intermetallic Ba3Ir4Zn4 (I-43m) | r²SCAN | plasmonic quality −ε1/ε2 at 633 nm 0.42 | sunlight absorbed by an opaque piece 42 % | daylight through a 10 nm film 30 % | mean interband ε2 from 800 to 2500 nm 37
silver lanthanum ruthenium germanide AgLaRu2Ge2 (P4mm) | PET-OMat-S (machine-learned potential) | lowest optical phonon at the zone centre (negative if imaginary) 64.86 cm⁻¹
manganese nickel arsenide MnNi5As (P4/mmm) | r²SCAN | formation energy -0.18 eV per atom
intermetallic CaPdSn2 (P2_1/m) | r²SCAN | states at Fermi level with spin-orbit coupling 0.39 per eV per atom
ordered In0.125Ga0.875As (F-43m) | r²SCAN | formation energy -0.43 eV per atom
erbium manganese oxide ErMn2O5 (Pbam), T = 300 K | r2SCAN+U | frequency below which heat is carried in 100 nm grains (50%) 78 cm-1 | frequency below which heat is carried in 100 nm grains (90%) 289 cm-1
bismuth triselenide (R-3c) | LDA | calculated smallest direct gap 0.951 eV; vs observed: Bi2Se3 (tetradymite, R-3m): band gap = 0.27 eV (298 K)
scandium manganese antimonide Sc6MnSb2 (P-62m) | r²SCAN | unscreened plasma energy of free electrons 1.63 eV | least unscreened plasma energy over polarisations 1.34 eV | lowest plasmon 14.71 eV | sunlight absorbed by an opaque piece 51 % | daylight through a 10 nm film 37 % | width of hyperbolic range 0.00 eV
(100)-oriented ordered ZnSnSb1.5P0.5 surface (C2), outermost layer a half-occupied layer of Sb, subsurface ZnSn | r2SCAN+rVV10 | surface energy 0.70 J/m²
C10H9N3O2 (P-1) | r2SCAN + SOC | valence spin splitting 0.00 meV | valence spin splitting coefficient α 0.00 eV Å | conduction spin splitting 0.00 meV | conduction spin splitting coefficient α 0.00 eV Å
FePt2 (Cmcm) | r²SCAN | density 17 g/cm³
rubidium thallium gallium fluoride RbTlGa2F8 (I-4) | r²SCAN | electron effective mass 1.10 electron masses
BaNiRuO6 (C2) | r2SCAN+U | formation energy -1.47 eV per atom
Sr2Bi2O2Te3 (C2/m), at 300 K | r2SCAN+rVV10 | lattice thermal conductivity (a) 0.90 W/(m K) | lattice thermal conductivity (b) 2.5 W/(m K) | lattice thermal conductivity (c) 1.1 W/(m K)
C12H4Br4O2 (P2_1/c) | r2SCAN+rVV10 | calculated least direct gap 1.18 eV
CaGaP (Pnma) | r²SCAN | states at the Fermi level per eV per atom of its element (Ca 3d) 0.038 | states at the Fermi level per eV per atom of its element (Ga 4s) 0.011 | states at the Fermi level per eV per atom of its element (Ga 4p) 0.059 | states at the Fermi level per eV per atom of its element (P 3p) 0.024
F-43m AlAs(110) on F-43m ZnSe(110) | HSE | valence offset (film less substrate) 0.65 eV; vs observed: the interface of AlAs with ZnSe: valence band offset = 0.2 eV (in size, (001) face, Se-rich interface)
Tl2Ba4O6(CO3) (Cm) | r²SCAN | mean Bader charge (Tl) 1.40 e | mean Bader charge (Ba) 1.59 e | mean Bader charge (C) 2.32 e | mean Bader charge (O) -1.28 e
SrHCl3 (P2_1/c) | r²SCAN | elastic constant (C46) -2.2 GPa
zinc platinum ruthenium oxide ZnPt2Ru3O12 (Cmmm) | r²SCAN | volume 10.7 Å³ per atom
BaSnS2 (Pm) | r2SCAN+rVV10 | mean Bader charge (Ba) 1.45 e | mean Bader charge (Sn) 0.91 e | mean Bader charge (S) -1.18 e
cesium tetrathioarsenate (Pnma), point defect V(S), Wyck. 4c, x/a = 0.21, y/b = 0.25, z/c = 0.75 | DD-RSH-CAM (remark: further charges may be stable; From another starting structure this defect rearranged the whole cell, so a lower form exists, its energies are upper limits, and its levels may be wrong) | transition level above valence band (+2/+1) 0.99 eV | transition level below conduction band (+2/+1) 3.84 eV | transition level above valence band (+1/0) 1.81 eV | transition level below conduction band (+1/0) 3.01 eV
Rb2LiCrI6 (P-3m1) | HSE | calculated band gap 1.93 eV
intermetallic Y2Ir4AlSn3 (P-4m2) | r²SCAN | mean Bader charge (Y) 1.84 e | mean Bader charge (Ir) -1.72 e | mean Bader charge (Al) 1.85 e | mean Bader charge (Sn) 0.45 e